DFT results

[PBE] TaNbRu5Co [Pmm2]: unit cell volume (Z = 1) = 114.6 Å³